| Compound | Space group | Functional | Remark | Enthalpy of formation [eV per atom] | observed |
|---|---|---|---|---|---|
| tetragonal Sr$_2$La$_2$CuTi$_3$O$_{12}$ | P4/mmm, tetragonal | r2SCAN+U | - | -3.3 | - |
| tetragonal B$_2$CSe | I$\bar{4}$2d, tetragonal | MS2 | doubtful: it includes the strain energy of another functional's geometry | 0.0 | - |
| tetragonal Ra$_2$NbVO$_6$ | I4/mmm, tetragonal | r2SCAN+U | - | -3.0 | - |
| Sr2GeI6 | R-3m | r2SCAN+rVV10 | - | -1.4 | - |
| triclinic Cu$_2$NiTaO$_6$ | P1, triclinic | r2SCAN+U | - | -1.6 | - |
| triclinic TlAuSe$_6$ | P$\bar{1}$, triclinic | r2SCAN+rVV10 | - | 0.0 | - |
| SrNiBr6 | R-3m | rSCAN | doubtful: it includes the strain energy of another functional's geometry | -1.1 | - |
| monoclinic RhNiSi$_3$Ge | P2$_1$/m, monoclinic | GGA-PBEsol | - | -0.4 | - |
| trigonal SbB$_3$P$_2$As$_2$ | P3m1, trigonal | GGA-PBEsol | - | -0.1 | - |
| trigonal Rb$_3$CaGe$_2$Cl$_9$ | P$\bar{3}$m1, trigonal | r2SCAN+rVV10 | - | -1.9 | - |
| In4GaAlAs6 | Cm | PBEsol+D3 | doubtful: it includes the strain energy of another functional's geometry | -0.2 | - |
| Cu7Si | Fm-3m | r2SCAN+rVV10 | - | 0.0 | - |
| orthorhombic MnB$_2$ | Pmmn, orthorhombic | optPBE-vdW | - | -0.3 | MnB2 (hexagonal, P6/mmm): formation enthalpy = -0.325 eV/atom (298.15 K) |
| monoclinic Mo$_4$V$_5$CrCo$_2$ | C2/m, monoclinic | r²SCAN | - | 0.1 | - |
| monoclinic RuO$_2$H | P2$_1$, monoclinic | r²SCAN | - | -1.0 | - |
| hexagonal Hf$_3$Rh$_2$CuAl$_3$ | P$\bar{6}$2m, hexagonal | r²SCAN | - | -0.8 | - |
| LuH3 | P-3c1 | r2SCAN+D3(BJ)-ATM+SOC | - | -0.7 | - |
| monoclinic Nb$_2$V$_2$Si$_3$ | C2/m, monoclinic | r²SCAN | - | -0.4 | - |
| tetragonal CaYMo$_2$O$_8$ | I$\bar{4}$, tetragonal | r2SCAN+U | - | -2.8 | - |
| AlAsSe | P21/m | r2SCAN+rVV10 | doubtful: it includes the strain energy of another functional's geometry | -0.6 | - |
| BiInTe2 | R3m | r2SCAN+rVV10 | - | -0.2 | - |
| tetragonal GeTe$_2$ | I4/mcm, tetragonal | LDA | - | 0.1 | - |
| monoclinic LaGa$_3$ | C2/m, monoclinic | r²SCAN | - | -0.7 | - |
| AuSe | C2/m | revTPSS | - | 0.0 | formation enthalpy = -9.008 kJ/mol |